Calculated properties

With CCSD(T) embedded in RPA+, we obtain for In-vacancy-assisted migration of In-site Si in zinc-blende indium(III) phosphide (q=-2) (remark: The region's orbitals weren't clearly set apart from the rest in both structures, so the two regions may not be alike; this method missed its lab check) an E$_m$ (3D) of 2.95 eV.
With DFT (r2SCAN), we obtain for O-vacancy-assisted migration of O-site F in α-quartz germania (q=+1) an E$_m$ (3D) of 3.37 eV and an energy of the highest saddle point for an impurity jump of 2.40 eV.
With hybrid DFT (HSE06), we obtain for C migration by the interstitial mechanism in HfO2 (Pca21) (polar orthorhombic, charge -2) a migration barrier along [0 0 1] of 1.23 eV.
With DFT (r2SCAN), we obtain for migration of the Cu interstitial in diamond-cubic germanium (q=+1) (remark: The lowest form's or the saddle's largest moves, in the smaller cell and then in HSE06, add up to over 0.8 Å, so HSE06's value is less sure) an E$_m$ (3D) of 0.07 eV.
Calculations on H migration by the interstitial mechanism in GaP (zinc-blende, charge +1) with DFT (r2SCAN) yield an E$_m$ (3D) of 0.77 eV.
With RPA+ on HSE06's orbitals, we obtain for Cu migration by the interstitial mechanism in TiO2 (rutile, charge +1) (remark: this method missed its lab check) a migration barrier along [0 0 1] of 0.09 eV.